PBEsol run on H6 Mg1 Sr2 (space group P-3m1) finished: formation energy = -0.49 eV/atom
SOGGA run on Ga2 La3 Ru1 Zn3 (space group P-62m) finished: formation energy = -0.38 eV/atom